{"compound": "NiRu2Y3", "space_group": "#123", "method": "DFT-HSE06", "remark": "doubtful", "electronic DOS in a window of about ±0.2 eV centered on the Fermi energy [states/eV per atom]": 0.340}
{"compound": "Cu4AuRh", "space_group": "#216", "method": "vdW-DF-cx", "electronic DOS in a window of about ±0.2 eV centered on the Fermi energy [states/eV per atom]": 0.422}
{"compound": "Cs2WBr6", "space_group": "Fm-3m", "system": "(111) surface, 18.3 Å film", "method": "BEEF-vdW", "electronic DOS in a window of about ±0.2 eV centered on the Fermi energy [states/eV per atom]": 1.466}
{"compound": "Hf5In2", "system": "(100) film, about 13 Å thick ({211} on the underlying cubic axes), with Sc for the outermost Hf", "method": "DFT-HSE06", "electronic DOS in a window of about ±0.2 eV centered on the Fermi energy [states/eV per atom]": 0.723}
{"compound": "Ta3TiSi2", "space_group": "#42", "system": "+1% equibiaxial strain in (001)", "method": "optB88-vdW", "electronic DOS in a window of about ±0.2 eV centered on the Fermi energy [states/eV per atom]": 0.632}
{"compound": "Sc3SiS2", "space_group": "#71", "method": "DFT-PBEsol", "electronic DOS in a window of about ±0.2 eV centered on the Fermi energy [states/eV per atom]": 0.312}
{"compound": "FeCoGa", "space_group": "P63/mmc", "method": "DFT-r2SCAN", "electronic DOS in a window of about ±0.2 eV centered on the Fermi energy [states/eV per atom]": 0.652, "spin polarization P close to the Fermi level [%]": -45.69, "largest atomic spin magnetic moment [μ_B]": 2.837}
{"compound": "PtCo2W", "space_group": "#123", "method": "DFT-r2SCAN", "remark": "doubtful: the average over energy may be far from the value at the Fermi level itself, and can even change the other way", "electronic DOS in a window of about ±0.2 eV centered on the Fermi energy [states/eV per atom]": 0.808}
{"compound": "WLuSr2O6", "space_group": "#12", "system": "+6.75% [100]/[010] shear strain", "method": "HSE12", "electronic DOS in a window of about ±0.2 eV centered on the Fermi energy [states/eV per atom]": 0.255, "E_strained − E_unstrained [meV atom⁻¹]": 9.623, "shearing stress (τ) [GPa]": 3.277}
{"compound": "Rh4MnTi5", "space_group": "#123", "method": "DFT-PBEsol", "electronic DOS in a window of about ±0.2 eV centered on the Fermi energy [states/eV per atom]": 0.749}
{"compound": "SnPtGe", "space_group": "F-43m", "system": "(110) surface, 8.8 Å film", "method": "DFT-r2SCAN", "electronic DOS in a window of about ±0.2 eV centered on the Fermi energy [states/eV per atom]": 0.306}
{"compound": "SnAu2Pd2", "space_group": "#139", "system": "keeping the Pd2Au2Al lattice", "method": "optB88-vdW", "electronic DOS in a window of about ±0.2 eV centered on the Fermi energy [states/eV per atom]": 0.370}
{"compound": "LiScCuAl", "space_group": "F-43m", "system": "on the lattice of LiScAuAl", "method": "HSE12s", "electronic DOS in a window of about ±0.2 eV centered on the Fermi energy [states/eV per atom]": 0.182, "⟨vF⟩ [10⁵ m/s]": 4.039}
{"compound": "GaCo2Ge2", "space_group": "#164", "method": "WC", "electronic DOS in a window of about ±0.2 eV centered on the Fermi energy [states/eV per atom]": 0.340}
{"compound": "W2GaCuO6", "space_group": "#146", "system": "-0.8% equibiaxial strain in (0001)", "method": "MS0", "electronic DOS in a window of about ±0.2 eV centered on the Fermi energy [states/eV per atom]": 0.500}
{"compound": "α-VSr2O4", "method": "DFT-PBEsol", "electronic DOS in a window of about ±0.2 eV centered on the Fermi energy [states/eV per atom]": 0.327, "spin polarization P close to the Fermi level [%]": 82.99, "largest atomic spin magnetic moment [μ_B]": 0.754}